Calculated properties

Al1 As2 In1 in R3m | HSE06 with spin-orbit coupling | E_g^dir − E_g (HSE06+SOC) 0.00 eV | valence-band-edge valley splitting calculated with HSE06 0.000 meV